Calculated properties

Hf₃Te₂ [No. 139] by the bands' velocities (r2SCAN, with PBEsol's spin-orbit correction) → plasma frequency ωp (r²SCAN, with any spin-orbit correction) 2.94 eV